formula, symmetry, theory, shear modulus [GPa], Young's modulus [GPa]
AgCuCdSiTe4, No. 82, r²SCAN+rVV10, 18, 49